Computed values

Within r²SCAN+rVV10 with HSE06 band edges, N at the Te position (NTe) in BeTe2Zn [Pmn21, #31] (Wyckoff 2a (0, 0.43, 0.86), at the chemical potential limit that most favors the defect) is found to have a formation energy with Fermi level at valence band top (charge 0) of 3.36 eV and a formation energy with Fermi level at valence band top (charge -1) of 3.42 eV. Within r²SCAN+rVV10 with HSE06 band edges, H at an interstitial site (H_i) in BaSnF4 (barium tetrafluorostannate) [P4/nmm, #129] (growth conditions most conducive to defect formation) is found to have a formation energy with Fermi level at valence band top (charge +1) of -0.92 eV, a formation energy with Fermi level at valence band top (charge 0) of 2.67 eV and a formation energy with Fermi level at valence band top (charge -1) of 4.41 eV. A B monovacancy (VB) in MgB4 (magnesium tetraboride) [Pnma, #62] (position 8d, fractional coordinates 0.13, 0.06, 0.44, growth limit with the lowest E_form for this defect) was studied in r²SCAN with HSE06 band edges (remark: further charges may be stable), where its formation energy with Fermi level at valence band top (charge -1) equals 3.23 eV, its formation energy with Fermi level at valence band top (charge -2) equals 3.63 eV and its formation energy with Fermi level at valence band top (charge -3) equals 4.43 eV. Within r²SCAN with HSE06 band edges, the Zn self-interstitial (Zn_i) in BeO4Zn3 [Pmn21, #31] (growth conditions most conducive to defect formation) (remark: further charges may be stable) is found to have a formation energy with Fermi level at valence band top (charge 0) of 5.10 eV. Within r²SCAN+rVV10 with HSE06 band edges, Se on S's site in r-BS [R-3m] (in the growth that favours it most) is found to have a formation energy with Fermi level at valence band top (charge 0) of 0.08 eV. Within r²SCAN with HSE06 band edges, Mg at the Al position (MgAl) in Al4CO4 (aluminum tetraoxycarbide) [Cmc21, #36] (Wyckoff 4a (0, 0.06, 0), at the chemical potential limit that most favors the defect) (remark: further charges may be stable) is found to have a formation energy with Fermi level at valence band top (charge +1) of 3.02 eV, a formation energy with Fermi level at valence band top (charge 0) of 2.60 eV and a formation energy with Fermi level at valence band top (charge -1) of 5.21 eV. Interstitial O in SrMgB2O5 [P21/c] (in the growth that favours it most) was studied in r²SCAN with HSE06 band edges (remark: further charges may be stable), where its formation energy with Fermi level at valence band top (charge 0) equals 2.59 eV, its formation energy with Fermi level at valence band top (charge -1) equals 5.01 eV and its formation energy with Fermi level at valence band top (charge -2) equals 7.70 eV. Within r²SCAN with HSE06 band edges, Sn on Sb's site in ZrRhSb [F-43m] (in the growth that favours it most) is found to have a formation energy with Fermi level at valence band top (charge 0) of 0.29 eV and a formation energy with Fermi level at valence band top (charge -1) of 0.31 eV. Antisite Sn on the Se sublattice (SnSe) in Se6Sn2Te [C2/m, #12] (4i site, fractional coordinates 0.5, 0, 0.74, growth regime where this defect forms most readily) was studied in r²SCAN+rVV10 with HSE06 band edges (remark: further charges may be stable), where its formation energy with Fermi level at valence band top (charge +4) equals 0.86 eV, its formation energy with Fermi level at valence band top (charge +3) equals 1.30 eV, its formation energy with Fermi level at valence band top (charge +2) equals 1.50 eV and its formation energy with Fermi level at valence band top (charge 0) equals 2.47 eV.